{"formula": "Hf2V3Co", "sg": "R-3m, No. 166", "xc": "r2SCAN meta-GGA", "plasma frequency [eV]": 2.7, "RMS Fermi speed [×10⁶ m/s]": 0.32, "logarithmic average phonon frequency ω_log [meV]": 19, "ħω̄_2 [meV]": 22, "Eliashberg function moment 2∫ω α²F(ω) dω [meV²]": 120, "energy below which phonons contribute 50% of the EPC constant λ [meV]": 18}
{"formula": "ThIrSi3", "sg": "I4mm", "xc": "PBEsol with spin–orbit coupling", "ħω_p,a [eV]": 4.1, "plasma energy along the c axis [eV]": 2.8}
{"formula": "CsCl-type RuSi", "sg": "Pm-3m, No. 221", "xc": "r2SCAN meta-GGA", "plasma frequency [eV]": 5.7, "RMS Fermi speed [×10⁶ m/s]": 1.18, "logarithmic average phonon frequency ω_log [meV]": 19, "ħω̄_2 [meV]": 26, "Eliashberg function moment 2∫ω α²F(ω) dω [meV²]": 100, "energy below which phonons contribute 50% of the EPC constant λ [meV]": 17}
{"formula": "Hf2GaC", "sg": "P63/mmc, No. 194", "xc": "r2SCAN meta-GGA", "plasma frequency [eV]": 4.3, "RMS Fermi speed [×10⁶ m/s]": 0.66, "logarithmic average phonon frequency ω_log [meV]": 16, "ħω̄_2 [meV]": 28, "Eliashberg function moment 2∫ω α²F(ω) dω [meV²]": 220, "energy below which phonons contribute 50% of the EPC constant λ [meV]": 16}
{"formula": "cubic Laves phase HfFe2", "xc": "DFT (PBEsol)", "majority-spin plasma energy [eV]": 3.0, "majority-spin density of states at the Fermi level [per eV per atom]": 0.40, "e–ph coupling parameter λ_maj of majority-spin electrons": 0.28, "majority-spin transport electron-phonon coupling constant": 0.29, "spin-resolved plasma frequency (minority channel) [eV]": 2.8, "Fermi-level DOS of minority-spin electrons [per eV per atom]": 0.33}
{"formula": "YNi2Cu3", "sg": "P6/mmm, No. 191", "xc": "r2SCAN meta-GGA", "plasma frequency [eV]": 4.1, "RMS Fermi speed [×10⁶ m/s]": 0.54, "N_↑(EF) + N_↓(EF) [per eV per atom]": 0.31, "EPC constant λ": 0.14, "transport e-ph coupling strength (λtr)": 0.13, "phonon energy at 50% of the integrated transport EPC strength λtr [meV]": 16}
{"formula": "LaOsSi3", "sg": "I4mm, No. 107", "xc": "PBEsol with spin–orbit coupling", "ħω_p,a [eV]": 3.5, "plasma energy along the c axis [eV]": 4.6}
{"formula": "L11 PtCu", "xc": "r2SCAN meta-GGA", "plasma frequency [eV]": 7.2, "RMS Fermi speed [×10⁶ m/s]": 0.85, "logarithmic average phonon frequency ω_log [meV]": 15, "ħω̄_2 [meV]": 17, "Eliashberg function moment 2∫ω α²F(ω) dω [meV²]": 45, "energy below which phonons contribute 50% of the EPC constant λ [meV]": 16}
{"formula": "Sc8InS4", "sg": "I4/m, No. 87", "xc": "r2SCAN meta-GGA", "plasma frequency [eV]": 2.0, "RMS Fermi speed [×10⁶ m/s]": 0.31, "N_↑(EF) + N_↓(EF) [per eV per atom]": 0.33, "EPC constant λ": 0.17, "transport e-ph coupling strength (λtr)": 0.18, "phonon energy at 50% of the integrated transport EPC strength λtr [meV]": 17}
{"formula": "Hf3Ge2", "sg": "P4/mbm, No. 127", "xc": "PBEsol with spin–orbit coupling", "plasma frequency [eV]": 3.4, "RMS Fermi speed [×10⁶ m/s]": 0.34, "N_↑(EF) + N_↓(EF) [per eV per atom]": 0.71, "EPC constant λ": 0.39, "transport e-ph coupling strength (λtr)": 0.43, "phonon energy at 50% of the integrated transport EPC strength λtr [meV]": 13}
{"formula": "PdPt2Sn4", "sg": "R-3m, No. 166", "xc": "PBEsol with spin–orbit coupling", "ħω_p,a [eV]": 6.5, "plasma energy along the c axis [eV]": 4.0}
{"formula": "YV6Ge6", "sg": "P6/mmm, No. 191", "xc": "r2SCAN meta-GGA", "ħω_p,a [eV]": 2.8, "plasma energy along the c axis [eV]": 1.4}
{"formula": "HfZr2C3", "sg": "P-3m1, No. 164", "xc": "PBEsol with spin–orbit coupling", "ħω_p,a [eV]": 3.1, "plasma energy along the c axis [eV]": 3.2}
{"formula": "SrNiIn4", "sg": "Cmcm, No. 63", "xc": "r2SCAN meta-GGA", "plasma frequency [eV]": 4.9, "RMS Fermi speed [×10⁶ m/s]": 0.77, "logarithmic average phonon frequency ω_log [meV]": 9.9, "ħω̄_2 [meV]": 12, "Eliashberg function moment 2∫ω α²F(ω) dω [meV²]": 49, "energy below which phonons contribute 50% of the EPC constant λ [meV]": 10}
{"formula": "Sc2AsTe", "sg": "P63/mmc, No. 194", "xc": "PBEsol with spin–orbit coupling", "plasma frequency [eV]": 3.3, "RMS Fermi speed [×10⁶ m/s]": 0.42, "logarithmic average phonon frequency ω_log [meV]": 20, "ħω̄_2 [meV]": 23, "Eliashberg function moment 2∫ω α²F(ω) dω [meV²]": 110, "energy below which phonons contribute 50% of the EPC constant λ [meV]": 24}
{"formula": "La5AsTe4", "sg": "I4/mmm, No. 139", "xc": "PBEsol with spin–orbit coupling", "plasma frequency [eV]": 4.1, "RMS Fermi speed [×10⁶ m/s]": 0.59, "N_↑(EF) + N_↓(EF) [per eV per atom]": 0.59, "EPC constant λ": 0.32, "transport e-ph coupling strength (λtr)": 0.37, "phonon energy at 50% of the integrated transport EPC strength λtr [meV]": 11}
{"formula": "Hf3Cu4Ge2", "sg": "P-62m, No. 189", "xc": "r2SCAN meta-GGA", "plasma frequency [eV]": 2.4, "RMS Fermi speed [×10⁶ m/s]": 0.31, "logarithmic average phonon frequency ω_log [meV]": 14, "ħω̄_2 [meV]": 17, "Eliashberg function moment 2∫ω α²F(ω) dω [meV²]": 100, "energy below which phonons contribute 50% of the EPC constant λ [meV]": 16}
{"formula": "YNiP", "sg": "P63/mmc, No. 194", "xc": "r2SCAN meta-GGA", "plasma frequency [eV]": 3.7, "RMS Fermi speed [×10⁶ m/s]": 0.42, "logarithmic average phonon frequency ω_log [meV]": 20, "ħω̄_2 [meV]": 24, "Eliashberg function moment 2∫ω α²F(ω) dω [meV²]": 190, "energy below which phonons contribute 50% of the EPC constant λ [meV]": 19}
{"formula": "V7Si", "sg": "I4/mmm, No. 139", "xc": "r2SCAN meta-GGA", "plasma frequency [eV]": 3.8, "RMS Fermi speed [×10⁶ m/s]": 0.22, "logarithmic average phonon frequency ω_log [meV]": 20, "ħω̄_2 [meV]": 23, "Eliashberg function moment 2∫ω α²F(ω) dω [meV²]": 690, "energy below which phonons contribute 50% of the EPC constant λ [meV]": 20}
{"formula": "HoPtAl", "sg": "Pnma, No. 62", "xc": "r2SCAN meta-GGA", "ħω_p,a [eV]": 4.0, "ωp (E ∥ b) [eV]": 4.0, "plasma energy along the c axis [eV]": 2.9}
{"formula": "LaRh6Si4", "sg": "P-6m2, No. 187", "xc": "r2SCAN meta-GGA", "plasma frequency [eV]": 3.4, "RMS Fermi speed [×10⁶ m/s]": 0.46, "logarithmic average phonon frequency ω_log [meV]": 21, "ħω̄_2 [meV]": 26, "Eliashberg function moment 2∫ω α²F(ω) dω [meV²]": 150, "energy below which phonons contribute 50% of the EPC constant λ [meV]": 21}
{"formula": "Ca3Mg4Ga4", "sg": "Immm, No. 71", "xc": "r2SCAN meta-GGA", "ħω_p,a [eV]": 4.2, "ωp (E ∥ b) [eV]": 4.0, "plasma energy along the c axis [eV]": 3.5}
{"formula": "TbNiGe3", "sg": "Cmmm, No. 65", "xc": "r2SCAN meta-GGA", "ħω_p,a [eV]": 4.9, "ωp (E ∥ b) [eV]": 2.5, "plasma energy along the c axis [eV]": 4.6}